DFT results

r2SCAN+rVV10 run on Sr5CaS6 in C2/m finished: heat capacity C_v at 50 K = 77 J/(mol K), heat capacity C_v at 100 K = 187 J/(mol K), heat capacity C_v at 200 K = 263 J/(mol K), heat capacity C_v at 298 K = 282 J/(mol K), heat capacity C_v at 600 K = 295 J/(mol K), heat capacity C_v at 1000 K = 298 J/(mol K)
r2SCAN+U run on Fe2BP3O12 in P63/m finished: heat capacity C_v at 50 K = 36 J/(mol K), heat capacity C_v at 100 K = 104 J/(mol K), heat capacity C_v at 200 K = 209 J/(mol K), heat capacity C_v at 298 K = 277 J/(mol K), heat capacity C_v at 600 K = 378 J/(mol K), heat capacity C_v at 1000 K = 419 J/(mol K)
r2SCAN+rVV10 run on Ba3Bi2 in P-3m1 finished: heat capacity C_v at 50 K = 91.0 J/(mol K), heat capacity C_v at 100 K = 114.5 J/(mol K), heat capacity C_v at 200 K = 122.0 J/(mol K), heat capacity C_v at 298 K = 123.5 J/(mol K), heat capacity C_v at 600 K = 124.5 J/(mol K), heat capacity C_v at 1000 K = 124.5 J/(mol K)
r2SCAN+rVV10 run on CuInTeS in I212121 finished: heat capacity C_v at 50 K = 38.8 J/(mol K), heat capacity C_v at 100 K = 68.0 J/(mol K), heat capacity C_v at 200 K = 88.8 J/(mol K), heat capacity C_v at 298 K = 94.4 J/(mol K), heat capacity C_v at 600 K = 98.4 J/(mol K), heat capacity C_v at 1000 K = 99.2 J/(mol K)
DFT (r2SCAN) run on KMn(SeO4)2 in P-1 finished: heat capacity C_v at 50 K = 52 J/(mol K), heat capacity C_v at 100 K = 109 J/(mol K), heat capacity C_v at 200 K = 181 J/(mol K), heat capacity C_v at 298 K = 221 J/(mol K), heat capacity C_v at 600 K = 271 J/(mol K), heat capacity C_v at 1000 K = 288 J/(mol K)
DFT (r2SCAN) run on CaMg5As4 in P-3m1 finished: heat capacity C_v at 50 K = 59 J/(mol K), heat capacity C_v at 100 K = 144 J/(mol K), heat capacity C_v at 200 K = 211 J/(mol K), heat capacity C_v at 298 K = 231 J/(mol K), heat capacity C_v at 600 K = 245 J/(mol K), heat capacity C_v at 1000 K = 248 J/(mol K)
r2SCAN+rVV10 run on IrTe6Br3 in R-3c finished: heat capacity C_v at 50 K = 120 J/(mol K), heat capacity C_v at 100 K = 198 J/(mol K), heat capacity C_v at 200 K = 234 J/(mol K), heat capacity C_v at 298 K = 242 J/(mol K), heat capacity C_v at 600 K = 248 J/(mol K), heat capacity C_v at 1000 K = 249 J/(mol K)
DFT (r2SCAN) run on Co3Ni in P63/mmc finished: heat capacity C_v at 50 K = 12.0 J/(mol K), heat capacity C_v at 100 K = 48.0 J/(mol K), heat capacity C_v at 200 K = 81.2 J/(mol K), heat capacity C_v at 298 K = 90.8 J/(mol K), heat capacity C_v at 600 K = 97.6 J/(mol K), heat capacity C_v at 1000 K = 98.8 J/(mol K)
DFT (r2SCAN) run on AgRhS2 in P21/m finished: heat capacity C_v at 50 K = 24.4 J/(mol K), heat capacity C_v at 100 K = 47.6 J/(mol K), heat capacity C_v at 200 K = 77.2 J/(mol K), heat capacity C_v at 298 K = 88.4 J/(mol K), heat capacity C_v at 600 K = 96.8 J/(mol K), heat capacity C_v at 1000 K = 98.8 J/(mol K)
DFT (r2SCAN) run on Y4GeO8 in Pnma finished: heat capacity C_v at 50 K = 34 J/(mol K), heat capacity C_v at 100 K = 103 J/(mol K), heat capacity C_v at 200 K = 202 J/(mol K), heat capacity C_v at 298 K = 252 J/(mol K), heat capacity C_v at 600 K = 302 J/(mol K), heat capacity C_v at 1000 K = 316 J/(mol K)
DFT (r2SCAN) run on stranskiite (CuZn2(AsO4)2) finished: heat capacity C_v at 50 K = 42 J/(mol K), heat capacity C_v at 100 K = 108 J/(mol K), heat capacity C_v at 200 K = 192 J/(mol K), heat capacity C_v at 298 K = 239 J/(mol K), heat capacity C_v at 600 K = 295 J/(mol K), heat capacity C_v at 1000 K = 313 J/(mol K)
DFT (r2SCAN) run on lanthanum orthoantimonate (LaSbO4) in C2/c finished: heat capacity C_v at 50 K = 18.6 J/(mol K), heat capacity C_v at 100 K = 49.2 J/(mol K), heat capacity C_v at 200 K = 93.0 J/(mol K), heat capacity C_v at 298 K = 115.8 J/(mol K), heat capacity C_v at 600 K = 139.2 J/(mol K), heat capacity C_v at 1000 K = 145.8 J/(mol K)